Simulation summary

crystal  space group  system  method  remark  result  measured
La3ZrP5  P63/mcm  -  DFT-r2SCAN  -  energy above hull 122 meV/atom; cohesive energy 5.28 eV/atom; states at Fermi level 0.24 per eV per atom; unenhanced Sommerfeld coefficient 5.13 mJ/(mol K²); density 5.44 g/cm³  -
CaCu5-type SrPt5  -  -  r²SCAN+rVV10, harmonic, at constant volume  -  harmonic heat capacity at 298 K by r2SCAN 145.2 J/(mol K)  -
Ni6As  P4/mmm  -  DFT-r2SCAN  -  energy above hull 80 meV/atom; cohesive energy 4.43 eV/atom; states at Fermi level 1.24 per eV per atom; unenhanced Sommerfeld coefficient 20.44 mJ/(mol K²); density 8.67 g/cm³  -
non-crystalline Ta0.64Mg0.36O1.96  -  -  r²SCAN+rVV10  a learned potential made the glass  vibrational entropy at 300 K 2.35 k_B per atom; zero-point energy 72.0 meV/atom  -
NaCl-type LaSb  -  -  PBEsol with spin–orbit coupling  -  electron phonon coupling lambda 0.09; three lowest branches share of lambda 34 %; superconducting temperature 0.00 K; superconducting temperature anisotropic 0.00 K; Sommerfeld coefficient with phonon enhancement 0.77 mJ/(K² mol of formula units); states of both spins at Fermi level 0.15 per eV per atom  Sommerfeld coefficient 0.8 mJ/(mol K²) (NaCl type)
Pd4P  I4_1/a  -  DFT-r2SCAN  -  energy above hull 14 meV/atom; cohesive energy 4.37 eV/atom; states at Fermi level 0.40 per eV per atom; unenhanced Sommerfeld coefficient 4.70 mJ/(mol K²); density 10.23 g/cm³  Pd4P (amorphous): density 10.22 g/cm³
NbRhAu  I4mm  -  PBEsol+DMFT  -  electronic heat capacity coefficient γ 4.944 mJ/(mol K²)  -
Sc3Br7Cl  Cm  -  r²SCAN+rVV10  -  energy above hull 19 meV/atom; cohesive energy 4.17 eV/atom; states at Fermi level 0.40 per eV per atom; unenhanced Sommerfeld coefficient 10.3 mJ/(mol K²); density 3.91 g/cm³  -
YMnGe  Pnma  -  DFT-r2SCAN  -  vibrational entropy (50 K) 8.4 J/(mol K); vibrational entropy (100 K) 33.3 J/(mol K); vibrational entropy (200 K) 75.0 J/(mol K); vibrational entropy (298 K) 102.9 J/(mol K); vibrational entropy (600 K) 153.9 J/(mol K); vibrational entropy (1000 K) 191.7 J/(mol K)  -
Ca5Ag2Sn5  C2/m  -  DFT-r2SCAN  -  energy above hull 69 meV/atom; cohesive energy 3.29 eV/atom; states at Fermi level 0.40 per eV per atom; unenhanced Sommerfeld coefficient 11.3 mJ/(mol K²); density 5.18 g/cm³; formation energy with spin-orbit coupling -0.592 eV/atom  -
La3Sn2Ge2  Immm  -  DFT-r2SCAN  -  energy above hull 78 meV/atom; cohesive energy 4.53 eV/atom; states at Fermi level 0.46 per eV per atom; unenhanced Sommerfeld coefficient 7.56 mJ/(mol K²); density 6.63 g/cm³; formation energy with spin-orbit coupling -0.810 eV/atom  -
NbPt2  P6/mmm  at 12 GPa  PBEsol+DMFT  -  electronic heat capacity coefficient γ 9.015 mJ/(mol K²)  -
LuAcSe2  R-3m  -  r²SCAN+rVV10  -  energy above hull 6 meV/atom; cohesive energy 5.45 eV/atom; states at Fermi level 0.33 per eV per atom; unenhanced Sommerfeld coefficient 3.08 mJ/(mol K²); density 8.84 g/cm³; formation energy with spin-orbit coupling -1.981 eV/atom  -
CaRhIr2B2  Cmmm  -  DFT-r2SCAN  -  energy above hull 14 meV/atom; cohesive energy 6.36 eV/atom; states at Fermi level 0.17 per eV per atom; unenhanced Sommerfeld coefficient 2.40 mJ/(mol K²); density 11.53 g/cm³; formation energy with spin-orbit coupling -0.655 eV/atom  -
YFe2Ga2C  P4/mmm  +1.5% biaxial strain in the (001) plane  PBEsol+DMFT  -  electronic heat capacity coefficient γ 21.054 mJ/(mol K²)  -
LiSc4Co2  R-3m  -  PBEsol+DMFT  -  electronic heat capacity coefficient γ 16.758 mJ/(mol K²)  -
YCo2P2  P-3m1  -  DFT-r2SCAN  -  energy above hull 85 meV/atom; cohesive energy 5.02 eV/atom; states at Fermi level 0.61 per eV per atom; unenhanced Sommerfeld coefficient 7.25 mJ/(mol K²); density 5.87 g/cm³  -
CaAgZn2Al2  P-3m1  -  DFT-r2SCAN  -  energy above hull 118 meV/atom; cohesive energy 2.69 eV/atom; states at Fermi level 0.32 per eV per atom; unenhanced Sommerfeld coefficient 4.50 mJ/(mol K²); density 4.82 g/cm³  -
La2CoN  Immm  -  r²SCAN+rVV10  -  energy above hull 137 meV/atom; cohesive energy 5.25 eV/atom; states at Fermi level 0.51 per eV per atom; unenhanced Sommerfeld coefficient 4.80 mJ/(mol K²); density 6.09 g/cm³  -
ZrNi4Ag  F-43m  +1.2% biaxial strain in the (001) plane  PBEsol+DMFT  -  electronic heat capacity coefficient γ 14.364 mJ/(mol K²)  -
Co5Ni  P-62m  -  PBEsol+DMFT  -  electronic heat capacity coefficient γ 97.98 mJ/(mol K²)  -
Mn3B4  Immm  -  PBEsol+DMFT  -  electronic heat capacity coefficient γ 104.93 mJ/(mol K²)  -
tiemannite (HgSe)  -  -  r²SCAN+rVV10  -  energy above hull 24 meV/atom; cohesive energy 1.95 eV/atom; states at Fermi level 0.007 per eV per atom; unenhanced Sommerfeld coefficient 0.036 mJ/(mol K²); density 8.00 g/cm³; formation energy with spin-orbit coupling -0.242 eV/atom  cohesive energy 344 kJ/mol (heats of formation), density 8.25 g/cm³ (sphalerite), formation enthalpy -58.6 kJ/mol (sphalerite)
Ti2Cu  I4/mmm  -  DFT-r2SCAN  -  isochoric heat capacity (50 K) 16.8 J/(mol K); isochoric heat capacity (100 K) 42.3 J/(mol K); isochoric heat capacity (200 K) 63.3 J/(mol K); isochoric heat capacity (298 K) 69.3 J/(mol K); isochoric heat capacity (600 K) 73.5 J/(mol K); isochoric heat capacity (1000 K) 74.4 J/(mol K)  -